Calculated properties

DFT-PBEsol run on tetragonal SrTiO3 [I4/mcm] finished: unit cell volume = 238.5 Å³, number of formula units Z = 4
DFT-r2SCAN run on Ga5NiSc [#123] finished: volume of the conventional unit cell (7 atoms) = 111.5 Å³
DFT-HSE06 run on NbTiCuO5 [#4] finished: conventional cell volume (Z = 2) = 221.0 Å³, volume per atom = 13.81 Å³
PET-OMat-S (machine-learned potential) run on AlCoLa [#57] finished: unit cell volume = 240.0 Å³, number of atoms in the cell = 12